Calculated properties

r²SCAN predicts that LiCaP3O9 (P-1) has an electric field gradient V$_{zz}$ at Li of 0.083 ×10²¹ V/m², an electric field gradient asymmetry η at the lithium nucleus of 0.97, an absolute value of the nuclear quadrupole coupling constant of lithium of 0.080 MHz, a highest Li NQR frequency of 0.046 MHz, an electric field gradient V$_{zz}$ at Ca of 3.24 ×10²¹ V/m² and an electric field gradient asymmetry η at the calcium nucleus of 0.37.
r²SCAN predicts that La2MnInS5 (Cmc21) has a N(E$_F$) of 0.29 per eV per atom.
r²SCAN gives SnNbS$_2$ (P6$_3$/mmc) an electric field gradient V$_{zz}$ at Sn of 14.2 ×10²¹ V/m², an electric field gradient asymmetry η at the tin nucleus of 0.00, an electric field gradient V$_{zz}$ at Nb of -4.46 ×10²¹ V/m², an electric field gradient asymmetry η at the niobium nucleus of 0.00, an absolute value of the nuclear quadrupole coupling constant of niobium of 34.5 MHz and a highest Nb NQR frequency of 5.75 MHz.
r²SCAN gives CdCrSi4O10 (P4/ncc) (on the lattice of MgCrSi4O10) a theoretical band gap of 2.05 eV.
r²SCAN predicts that Li$_2$Cd$_5$O$_5$ (C2/m) has a real relative permittivity (n² − k²) at 633 nm of 5.7 and an absorptive part ε$_2$ of the complex permittivity for 633 nm light of 1.2.
r2SCAN with spin–orbit coupling predicts that AgCd$_2$AlSe$_4$ (I-42m) has an undoped Seebeck coefficient at 900 K in the density-of-states scattering model of -669 uV/K.
BEEF-vdW gives Mg2LaZnP3 (P63/mmc) a volume per atom of 23.0 Å³ per atom.
r2SCAN+rVV10 predicts that Tl$_4$Ge$_8$S$_3$ (R-3m) has a B$_0$ of 37 GPa.